Calculated properties

[r2SCAN] B6O16Si2Sr3 (space group P-1): electron m* at 9° relative to [10−1] = 0.49 m0, electron m* at 20° relative to [111] = 0.56 m0, electron m* at 22° relative to [1−10] = 0.59 m0
[r2SCAN+rVV10] C9H8MnO8 (space group P-1): electron m* at 13° relative to [110] = 8.1 m0, electron effective mass at 22° from the a axis = 42 m0
[r2SCAN+rVV10] FrAlPo2 (space group C2/c): conduction-band effective mass normal to the (001) plane = 0.31 m0, a-axis electron effective mass = 0.42 m0, electron effective mass along [010] = 0.86 m0
[r2SCAN] Li2PdO3 (space group C2/m): electron m* at 10° relative to [101] = 0.93 m0, electron effective mass along [010] = 1.4 m0, electron m* at 10° relative to [10−1] = 3.3 m0